crystal, space group, system, functional, remark, result, experiment
face-centered cubic Ac, -, -, DFT-r2SCAN, -, shear modulus G 10.8 GPa; elastic modulus (E) 27.9 GPa; Poisson's coefficient ν 0.29; mass density 8.15 g/cc; B 22.2 GPa; universal anisotropy index A^U 1.5, "Ac (fcc, Fm-3m): density = 10.07 g/cm³ (298 K, X-ray)"
Ca₂BiScO₆, No. 14, electron carriers, r2SCAN with spin–orbit coupling, -, absolute Seebeck coefficient S(T = 300 K) at doping level N = 1e+18 cm⁻³ -466 uV/K; absolute Seebeck coefficient S(T = 300 K) at doping level N = 1e+19 cm⁻³ -273 uV/K; absolute Seebeck coefficient S(T = 300 K) at doping level N = 1e+20 cm⁻³ -123 uV/K; absolute Seebeck coefficient S(T = 300 K) at doping level N = 1e+21 cm⁻³ -53 uV/K, -
MgCoPdO4, Imma, at 600 K, r2SCAN+U, -, "κ_L 11 W/mK; isotopically pure lattice thermal conductivity 11 W/mK; κ_L at 100 nm grain size 6.6 W/mK; phononic thermal diffusivity 3.1 mm²/s; ρc_v 3.46 MJ/(m³ K); anharmonic linewidth/frequency (heat-capacity-weighted, %) 2.2", -
Se₆₉.₇S₁₅.₃Si₁₅ glass, -, -, r2SCAN+D3, a learned potential made the glass, energy of formation -0.158 eV/atom, -
Ba₂Al₂O₅, No. 74, hole-type charge carriers, HSE06 with spin–orbit coupling, -, maximum S²σ/τ at 300 K 26 ×10¹⁰ W/(m K² s); maximum S²σ/τ at 600 K 39 ×10¹⁰ W/(m K² s); maximum S²σ/τ at 900 K 41 ×10¹⁰ W/(m K² s), -
YAuSnS₃, No. 62, -, DFT-r2SCAN, -, ⟨q_Bader⟩(Y) 2.03 e; ⟨q_Bader⟩(Au) -0.05 e; ⟨q_Bader⟩(Sn) 1.14 e; ⟨q_Bader⟩(S) -1.04 e, -
AlInSi2S6, Cm, +2.4% uniaxial strain along [100], DFT (LDA), -, computed minimum direct band gap 1.527 eV, -
AgNiAuO₄, No. 74, -, r2SCAN+U, -, μ_0M_s 0.23 T; spin polarization P at the Fermi energy 34 %, -
LiSiB, No. 216, -, the RPA on formation and cohesion (on r2SCAN's orbitals), -, formation energy in the random phase approximation -0.18 eV/atom; RPA atomization energy per atom 4.01 eV/atom, -
Pt₅Cu, No. 65, -, DFT-r2SCAN, -, elastic stiffness constant C44 99.0 GPa; elastic stiffness constant C55 108 GPa; elastic stiffness constant C66 87.0 GPa, -
Rb₄Hg₂O, No. 12, -, DFT-r2SCAN, -, unscreened intraband plasma energy 1.91 eV; minimum unscreened ħω_p over polarizations 0.88 eV; lowest plasmon energy ħω_pl 2.32 eV; extent of the optically clear region above the plasmon energy 0.00 eV; α_s (opaque sample) 63 %; luminous transmittance of a 10 nm thick film 71 %, -
GaTa₂V₂Se₈, No. 44, -, DFT-r2SCAN, -, magnitude of m_s(Ta) with SOC 0.23 Bohr magnetons; total m_s (with SOC) 0.99 μB per formula unit, -
LaCuAu, No. 187, -, DFT-r2SCAN, -, unscreened intraband plasma energy 4.95 eV; minimum unscreened ħω_p over polarizations 4.18 eV; lowest plasmon energy ħω_pl 11.54 eV; −ε′/ε″ (633 nm) 1.5; α_s (opaque sample) 34 %; luminous transmittance of a 10 nm thick film 51 %, -
O₆₆.₆₇Zr₃₃.₃₃ glass, -, "Znᵢ, site-averaged, E_F at VBM, referenced to hcp Zn", DFT-r2SCAN, the same calculation in HSE06 failed its lab check; a learned potential made the glass, defect formation energy E_f in the +2 charge state -3.81 eV; defect formation energy E_f in the +1 charge state -0.34 eV; defect formation energy E_f in the 0 charge state 2.35 eV, -
Li₄C₄Sb, No. 11, -, DFT-PBEsol, -, net magnetization 0.00 μB/atom, -
Sr₉Cu₂Zn₄O₁₄, No. 12, hole-type charge carriers, r2SCAN with spin–orbit coupling, "The holes are so heavy that they may hop rather than move in bands, which the calculation assumes", absolute Seebeck coefficient S(T = 900 K) at doping level N = 1e+18 cm⁻³ 819 uV/K; absolute Seebeck coefficient S(T = 900 K) at doping level N = 1e+19 cm⁻³ 621 uV/K; absolute Seebeck coefficient S(T = 900 K) at doping level N = 1e+20 cm⁻³ 423 uV/K; absolute Seebeck coefficient S(T = 900 K) at doping level N = 1e+21 cm⁻³ 228 uV/K, -
Te₅₈Sb₃₅Ge₇ glass, -, -, r2SCAN+rVV10, a learned potential made the glass, ρ 5.77 g/cc, -
CeCuOTe, P21/m, -, DFT-r2SCAN, -, elastic stiffness constant C11 139 GPa; elastic stiffness constant C12 41.7 GPa; elastic stiffness constant C13 53.4 GPa; elastic stiffness constant C22 149 GPa; elastic stiffness constant C23 50.9 GPa; elastic stiffness constant C33 85.1 GPa, -
BBr₃, No. 176, under an applied pressure of 3 GPa, PBEsol+D3, -, lowest zone-centre optic mode frequency (negative when imaginary) 52.55 cm⁻¹, -
CaF2, Fm-3m, vacancy of Ca next to interstitial F, PBE0, v_Ca–F_i(-3) may not be converged, (2-/3-) defect level above the top of the valence band 3.56 eV, -
Au₆Zn₈Ge, No. 148, -, DFT-r2SCAN, -, interband ε_2 at 3 eV 12; interband ε_2 at 5 eV 4.4, -
Bi₂In₄S₉ (001) [P2₁/m]/LaTaO₄ (001) [P2₁/c] junction, -, -, r2SCAN+rVV10 with HSE06 band edges, -, VBM of Bi₂In₄S₉ relative to LaTaO₄ 1.65 eV, -
wurtzite ZnO, -, nearest-neighbor S_O–S_O pair, DFT-HSE06, -, complex binding energy for S_O (q = 0) + S_O (q = 0) -> (S_O-S_O) (q = 0) (energy cost of separating the pair) -0.07 eV, -
Y₄Ga₁₂Ge, No. 229, -, DFT-r2SCAN, -, formation energy from the elements -0.47 eV/atom, -
Co(0001) on Sr-ended SrSnO3(010) (orthorhombic perovskite structure), -, -, r2SCAN+rVV10, this method failed a lab check: a work of adhesion's change between two substrates, "ideal work of separation 1.35 J/m²; effective work of adhesion min(W_sep, 2γ_metal) 1.35 J/m²; contact angle (CA) 118 °", -
LaCu2Zn, P63/mmc, -, DFT-r2SCAN, -, resistivity–mean free path product along the worst axis 25.0 ×10⁻¹⁶ Ω m², -
Ca₂Rh₂Ga₃, No. 12, -, DFT-r2SCAN, -, unscreened intraband plasma energy 3.67 eV; minimum unscreened ħω_p over polarizations 2.91 eV; lowest plasmon energy ħω_pl 13.81 eV; −ε′/ε″ (633 nm) 0.18; α_s (opaque sample) 44 %; luminous transmittance of a 10 nm thick film 37 %, -
RbCuTeBr₆, No. 5, -, r2SCAN+rVV10, -, hole effective mass m_h* at 3° from [100] 7.8 m_e; hole effective mass along the b axis 12 m_e, -
"InAs/InₓAl₁₋ₓP (x = 0.8125) heterojunction, strained to InP (001)", -, -, HSE06 with spin–orbit coupling, -, CBM of In₀.₈₁₂₅Al₀.₁₈₇₅P relative to InAs 0.722 eV; VBM of InAs relative to In₀.₈₁₂₅Al₀.₁₈₇₅P 0.635 eV; computed E_g(InAs) 0.319 eV; computed E_g(In₀.₈₁₂₅Al₀.₁₈₇₅P) 1.676 eV, -
Rb₆V₃Br₁₄, No. 143, -, r2SCAN+U+rVV10, -, energy above the hull (EAH) 71 meV atom⁻¹; mass density 3.67 g/cc, -
Pd (001) in contact with C49-type TiSi₂ (010), -, -, r2SCAN+rVV10, -, equilibrium interface separation d_eq 1.19 Å, -
ZrO₂-Al₂O₃-La₂O₃-TiO₂ glass (molar ratio 48.6:17.6:17.6:16.2), -, -, r2SCAN+rVV10, a learned potential made the glass, k_min(300 K) in the Cahill-Pohl model 0.98 W/mK; Cahill-Pohl minimum thermal conductivity at high temperature 1.1 W/mK; longitudinal speed of sound 5.48 km/s; shear wave speed 2.84 km/s, -